[RPBE] (0001)-oriented hexagonal Ge3Y5 surface (space group P63/mcm): adsorption energy of O by RPBE = -3.21 eV
[RPBE] (121)-oriented tetragonal Pd4Sn surface (space group I4/m): adsorption energy of O by RPBE = 1.66 eV, adsorption energy of OH by RPBE = 0.75 eV, adsorption energy of O less that of OH by RPBE = 0.90 eV